compound & symmetry & case & observed & functional & remark & result \\
\hline
hexagonal V$_{4}$GaC$_{2}$S & #187 & - & - & r²SCAN & - & energy above the hull (EAH) 73 meV per atom; cohesive energy per atom 5.67 eV atom⁻¹; total DOS at the Fermi energy 0.65 per eV per atom; bare electronic specific heat coefficient γ 12.32 mJ/(mol K²); crystallographic density D$_{x}$ 5.95 g cm⁻³ \\
tetragonal strontium cobalt nitride Sr$_{5}$Co$_{2}$N$_{4}$ & #130 & - & - & r²SCAN & - & heat capacity at constant volume (50 K) 69 J/(mol K); heat capacity at constant volume (100 K) 150 J/(mol K); heat capacity at constant volume (200 K) 214 J/(mol K); heat capacity at constant volume (298 K) 240 J/(mol K); heat capacity at constant volume (600 K) 264 J/(mol K); heat capacity at constant volume (1000 K) 271 J/(mol K) \\
rhombohedral tantalum aluminum carbide Ta$_{2}$Al$_{4}$C$_{5}$ & #166 & - & - & r²SCAN & - & energy above the hull (EAH) 44 meV per atom; cohesive energy per atom 6.56 eV atom⁻¹; total DOS at the Fermi energy 0.13 per eV per atom; bare electronic specific heat coefficient γ 3.3 mJ/(mol K²); crystallographic density D$_{x}$ 7.13 g cm⁻³; energy of formation including the spin-orbit interaction -0.343 eV atom⁻¹ \\
monoclinic strontium indium fluoride Sr$_{2}$InF$_{7}$ & #14 & - & - & r²SCAN & - & heat capacity at constant volume (50 K) 44 J/(mol K); heat capacity at constant volume (100 K) 115 J/(mol K); heat capacity at constant volume (200 K) 192 J/(mol K); heat capacity at constant volume (298 K) 219 J/(mol K); heat capacity at constant volume (600 K) 241 J/(mol K); heat capacity at constant volume (1000 K) 246 J/(mol K) \\
TlFeTc2O8 & P-1 & - & - & r2SCAN+U & - & energy above the hull (EAH) 88 meV per atom; total DOS at the Fermi energy 0.28 per eV per atom; bare electronic specific heat coefficient γ 8.0 mJ/(mol K²); crystallographic density D$_{x}$ 4.71 g cm⁻³; energy of formation including the spin-orbit interaction -1.524 eV atom⁻¹ \\
antiperovskite Fe$_{3}$SnN & #221 & - & - & r²SCAN & - & energy above the hull (EAH) 152 meV per atom; cohesive energy per atom 4.33 eV atom⁻¹; total DOS at the Fermi energy 0.58 per eV per atom; bare electronic specific heat coefficient γ 6.80 mJ/(mol K²); crystallographic density D$_{x}$ 8.32 g cm⁻³; energy of formation including the spin-orbit interaction 0.079 eV atom⁻¹ \\
tetragonal LaAu$_{4}$In$_{2}$ intermetallic & #139 & - & - & r²SCAN & - & energy above the hull (EAH) 18 meV per atom; cohesive energy per atom 3.77 eV atom⁻¹; total DOS at the Fermi energy 0.29 per eV per atom; bare electronic specific heat coefficient γ 4.83 mJ/(mol K²); crystallographic density D$_{x}$ 12.96 g cm⁻³; energy of formation including the spin-orbit interaction -0.580 eV atom⁻¹ \\
Sr2Au2Ge3 & Cmcm & - & - & r²SCAN & - & energy above the hull (EAH) 66 meV per atom; cohesive energy per atom 3.74 eV atom⁻¹; total DOS at the Fermi energy 0.28 per eV per atom; bare electronic specific heat coefficient γ 4.69 mJ/(mol K²); crystallographic density D$_{x}$ 8.11 g cm⁻³; energy of formation including the spin-orbit interaction -0.595 eV atom⁻¹ \\
trigonal yttrium silver scandium oxide YAg$_{2}$ScO$_{4}$ & #164 & - & - & r²SCAN & - & heat capacity at constant volume (50 K) 44.0 J/(mol K); heat capacity at constant volume (100 K) 81.6 J/(mol K); heat capacity at constant volume (200 K) 136.8 J/(mol K); heat capacity at constant volume (298 K) 164.0 J/(mol K); heat capacity at constant volume (600 K) 188.8 J/(mol K); heat capacity at constant volume (1000 K) 196.0 J/(mol K) \\
HfTi2S & Cmcm & - & - & r²SCAN & - & energy above the hull (EAH) 0.0 meV per atom; cohesive energy per atom 5.60 eV atom⁻¹; total DOS at the Fermi energy 0.60 per eV per atom; bare electronic specific heat coefficient γ 5.64 mJ/(mol K²); crystallographic density D$_{x}$ 7.90 g cm⁻³; energy of formation including the spin-orbit interaction -0.932 eV atom⁻¹ \\
monoclinic Ca$_{8}$NiCu$_{2}$ intermetallic & #12 & - & - & r2SCAN+rVV10 & - & energy above the hull (EAH) 94 meV per atom; cohesive energy per atom 2.76 eV atom⁻¹; total DOS at the Fermi energy 0.74 per eV per atom; bare electronic specific heat coefficient γ 19.1 mJ/(mol K²); crystallographic density D$_{x}$ 2.30 g cm⁻³ \\
orthorhombic MnPd$_{5}$Au$_{6}$ intermetallic & #65 & - & - & r²SCAN & - & energy above the hull (EAH) 9 meV per atom; cohesive energy per atom 3.89 eV atom⁻¹; total DOS at the Fermi energy 0.38 per eV per atom; bare electronic specific heat coefficient γ 10.7 mJ/(mol K²); crystallographic density D$_{x}$ 15.14 g cm⁻³; energy of formation including the spin-orbit interaction -0.210 eV atom⁻¹ \\
Pt8Ni2ZnHg & I4/mmm & - & - & PBEsol+DMFT & - & electronic specific heat coefficient C$_{el}$/T 65.62 mJ/(mol K²) \\
orthorhombic Y$_{2}$Au intermetallic & #36 & - & - & r²SCAN & - & energy above the hull (EAH) 67 meV per atom; cohesive energy per atom 4.53 eV atom⁻¹; total DOS at the Fermi energy 0.82 per eV per atom; bare electronic specific heat coefficient γ 5.82 mJ/(mol K²); crystallographic density D$_{x}$ 7.51 g cm⁻³; energy of formation including the spin-orbit interaction -0.674 eV atom⁻¹ \\
NbCoSe2 & P-4m2 & +2.4% biaxial strain in the (001) plane & - & PBEsol+DMFT & - & electronic specific heat coefficient C$_{el}$/T 13.624 mJ/(mol K²) \\
tetragonal AgNiPb4 & P4/mmm & - & - & PBEsol+DMFT & - & electronic specific heat coefficient C$_{el}$/T 9.300 mJ/(mol K²) \\
CeSi5 & Immm & - & - & r²SCAN & - & energy above the hull (EAH) 154 meV per atom; cohesive energy per atom 4.74 eV atom⁻¹; total DOS at the Fermi energy 0.53 per eV per atom; bare electronic specific heat coefficient γ 7.44 mJ/(mol K²); crystallographic density D$_{x}$ 4.44 g cm⁻³ \\
orthorhombic magnesium calcium sulfide MgCa$_{2}$S$_{3}$ & #71 & - & - & PBEsol & - & lowest optical phonon frequency at Γ (imaginary shown as negative) 105.0 cm⁻¹; average linear thermal expansion coefficient at 300 K 15.42 10⁻⁶/K; Gruneisen gamma at 300 K 1.663; isobaric heat capacity at 300 K 140.58 J/(mol K); entropy at 298.15 K 168.24 J/(mol K) \\
Na8Se3S & Pm-3m & - & - & PBEsol & - & ⟨ε$_{∞}$⟩ 3.868; average linear thermal expansion coefficient at 300 K 25.37 10⁻⁶/K; Gruneisen gamma at 300 K 1.293; isobaric heat capacity at 300 K 294.5 J/(mol K); entropy at 298.15 K 427.4 J/(mol K); zero-frequency electronic refractive index (directional average) 1.967 \\
La2MgGeO6 & R-3 & - & - & r2SCAN, harmonic & - & ratio of the frequencies just above and just below the lowest phonon gap in r2SCAN (1 for a gapless spectrum) 1.07; zero-point energy (ZPE) calculated with r2SCAN 63.4 meV per atom; r2SCAN vibrational entropy at 298 K 203 J/(mol K) \\
Ir2Ni4In2BC & I4/mmm & - & - & PBEsol+DMFT & - & electronic specific heat coefficient C$_{el}$/T 13.80 mJ/(mol K²) \\
orthorhombic Y$_{2}$AsSe & #59 & - & - & PBEsol & - & lowest optical phonon frequency at Γ (imaginary shown as negative) 75.40 cm⁻¹; average linear thermal expansion coefficient at 300 K 10.48 10⁻⁶/K; Gruneisen gamma at 300 K 1.544; isobaric heat capacity at 300 K 97.48 J/(mol K); entropy at 298.15 K 140.76 J/(mol K) \\
monoclinic WMo intermetallic & #11 & - & - & r²SCAN & - & energy above the hull (EAH) 8 meV per atom; cohesive energy per atom 6.80 eV atom⁻¹; total DOS at the Fermi energy 0.46 per eV per atom; bare electronic specific heat coefficient γ 2.20 mJ/(mol K²); crystallographic density D$_{x}$ 14.72 g cm⁻³; energy of formation including the spin-orbit interaction 0.008 eV atom⁻¹ \\
Ge$_{44}$Se$_{38}$Te$_{18}$ glass & - & - & - & r2SCAN+rVV10 & a learned potential made the glass & vibrational entropy at 300 K 5.04 k_B per atom; zero-point energy 24.8 meV per atom \\
tetragonal CuAgAu$_{6}$ intermetallic & #123 & - & - & r²SCAN & - & energy above the hull (EAH) 9 meV per atom; cohesive energy per atom 3.45 eV atom⁻¹; total DOS at the Fermi energy 0.28 per eV per atom; bare electronic specific heat coefficient γ 5.28 mJ/(mol K²); crystallographic density D$_{x}$ 16.75 g cm⁻³; energy of formation including the spin-orbit interaction -0.043 eV atom⁻¹ \\
cubic strontium gold arsenide Sr$_{2}$AuAs & #225 & - & - & PBEsol & - & lowest optical phonon frequency at Γ (imaginary shown as negative) 63.00 cm⁻¹; average linear thermal expansion coefficient at 300 K 17.49 10⁻⁶/K; Gruneisen gamma at 300 K 1.655; isobaric heat capacity at 300 K 100.44 J/(mol K); entropy at 298.15 K 190.44 J/(mol K) \\
tetragonal barium neodymium manganese oxide BaNdMn$_{2}$O$_{6}$ & #123 & - & - & r2SCAN+U & - & energy above the hull (EAH) 12 meV per atom; total DOS at the Fermi energy 0.09 per eV per atom; bare electronic specific heat coefficient γ 2.2 mJ/(mol K²); crystallographic density D$_{x}$ 6.86 g cm⁻³; μ$_{net}$ without 4f moments 7 μB per formula unit \\
CsNaPH & P3m1 & - & - & r2SCAN+rVV10 & - & S$_{vib}$(50 K) 25.6 J/(mol K); S$_{vib}$(100 K) 59.6 J/(mol K); S$_{vib}$(200 K) 108.0 J/(mol K); S$_{vib}$(298 K) 140.8 J/(mol K); S$_{vib}$(600 K) 202.4 J/(mol K); S$_{vib}$(1000 K) 249.6 J/(mol K) \\
orthorhombic titanium iridium oxide TiIrO$_{4}$ & #65 & - & - & r²SCAN & - & energy above the hull (EAH) 72 meV per atom; cohesive energy per atom 5.93 eV atom⁻¹; total DOS at the Fermi energy 0.38 per eV per atom; bare electronic specific heat coefficient γ 5.34 mJ/(mol K²); crystallographic density D$_{x}$ 7.94 g cm⁻³; energy of formation including the spin-orbit interaction -2.087 eV atom⁻¹ \\
La3Co2Cu & P21/c & - & - & r²SCAN & - & energy above the hull (EAH) 95 meV per atom; cohesive energy per atom 4.20 eV atom⁻¹; total DOS at the Fermi energy 0.63 per eV per atom; bare electronic specific heat coefficient γ 8.88 mJ/(mol K²); crystallographic density D$_{x}$ 7.18 g cm⁻³ \\
β-ZrSi & - & - & ZrSi (phase not stated): linear thermal expansion coefficient = 8.3 10⁻⁶/K & r²SCAN & - & lowest optical phonon frequency at Γ (imaginary shown as negative) 159.9 cm⁻¹; average linear thermal expansion coefficient at 300 K 7.393 10⁻⁶/K; Gruneisen gamma at 300 K 1.587; isobaric heat capacity at 300 K 44.54 J/(mol K); entropy at 298.15 K 47.66 J/(mol K) \\
half-Heusler MgCuBi & F-43m & - & - & r²SCAN & - & constant-pressure heat capacity at 300 K 74.4 J/(mol K); specific heat c at T = 300 K 0.250 kJ/(kg K); electronic heat capacity 0.3 J/(mol K) \\